Computed values

According to r2SCAN meta-GGA, orthorhombic Sc2C in Cmcm has an atomic volume of 18.2 A^3/atom.
According to r²SCAN+rVV10, orthorhombic Ba3OTe2 in Pnma has an elastic stiffness C44 of 18.7 GPa, an elastic stiffness C55 of 17.9 GPa and an elastic stiffness C66 of 24.6 GPa.
At the r2SCAN meta-GGA level, triclinic CuU3O10 in P-1 (300 K) shows a median mean free path of heat carriers of 31 nm, a median vg (heat carriers) of 2.4 km s⁻¹ and a median phonon lifetime (heat-carrying modes) of 11 ps.
At the r²SCAN+rVV10 level, a silicon-for-tellurium substitution (SiTe) (site 2 of 4) in trigonal GeBi4Te7 in P-3m1 (substituted fraction x = 1/21) shows a cell parameter a of 4.339 Å, a c lattice constant of 23.95 Å, a ⟨d⟩ from the doped site to its 3 NNs of 2.793 Å and a lattice volume change on a per-atom basis of -2.290 %.
According to r2SCAN meta-GGA, nickelphosphide (Ni3P) has a coefficient of thermal expansion (CTE) in the a direction at 300 K of 11.5 ppm/°C, a linear thermal expansion coefficient αb at 300 K of 11.5 ppm/°C and a linear thermal expansion coefficient along the c axis at 300 K of 12.3 ppm/°C. In the lab, it shows a linear thermal expansion coefficient of 12.65 10⁻⁶/K (300 to 1073 K).
According to r2SCAN meta-GGA, N-terminated diamond(001) with a Ba overlayer has an interface energy E_int of 1.78 J/m^2.
According to r2SCAN meta-GGA, monoclinic BiGeF7 in P2_1 has a root-mean-square displacement of fluorine atoms along a at 298 K of 0.128 Å, an rms vibrational amplitude of F in the b direction at 298 K of 0.134 Å and an rms vibrational amplitude of fluorine in the c direction at 298 K of 0.120 Å.
According to AM05, monoclinic K2Li2HfSe4 in C2/m (remark: doubtful: it includes the strain energy of another functional's geometry) has an E_f of -1.28 eV per atom.
At the HSE06 hybrid DFT level, a nitrogen-for-sulfur substitution (NS) in orthorhombic SrIn2S4 in Fddd (Wyckoff site 32h, x = 0.01, y = 0.0, z = 0.16) shows a (2+/0) level relative to the valence band maximum of 0.55 eV, a (2+/0) level's depth below the conduction band minimum of 2.67 eV, a (0/-) level relative to the valence band maximum of 1.22 eV and a (0/-) level's depth below the conduction band minimum of 2.00 eV.
At the r²SCAN+rVV10 level, trigonal TiVCSi in P-3m1 (ε = -2.4% along [0001], all other strain components zero) shows a N(E) within ~0.2 eV of EF of 0.421 states/eV per atom, an energy relative to the unstrained structure of 8.190 meV atom⁻¹ and a stress along the uniaxial loading direction (positive for tension) of -9.568 GPa.
According to r2SCAN meta-GGA, orthorhombic MgHfPt in Pnma has an imaginary part of the interband dielectric function at 0.5 eV of 75, an imaginary part of the interband dielectric function at 0.75 eV of 40, an imaginary part of the interband dielectric function at 1 eV of 30, an imaginary part of the interband dielectric function at 1.25 eV of 21, an imaginary part of the interband dielectric function at 1.5 eV of 14 and an imaginary part of the interband dielectric function at 2 eV of 12.
At the r2SCAN meta-GGA level, orthorhombic MnGa in Cmcm ([100]–[010] shear strain: +2.4%) shows a min. optical phonon freq. at Γ (imag. as negative) of 78.53 1/cm.
According to r2SCAN meta-GGA, triclinic Pr6Si4S17 in P-1 (remark: 4f levels left out) has an energy above the ground-state hull of 6 meV atom⁻¹ and a theoretical density of 3.87 g/cm3. Experimentally, it has a density of 4.016 g/cm³ (triclinic, calculated from X-ray cell).
According to r²SCAN+D3(BJ), monoclinic Hf3S4Te2 in C2/m (-1% equibiaxial strain in (100)) has a min. optical phonon freq. at Γ (imag. as negative) of 17.27 1/cm.
At the r2SCAN meta-GGA level, rhombohedral Fe3Ir in R-3m shows a density of states at the Fermi level with spin-orbit coupling of 0.41 per eV per atom and an atomization energy per atom with SOC of 5.16 eV per atom.
According to r²SCAN+rVV10, against HSE06's band edges, interstitial O in MgTe in F-43m has a donor level below the CBM of 3.03 eV, an acceptor ionization energy of 1.10 eV and an energy separation between the deepest defect level and the nearest band edge of 1.28 eV.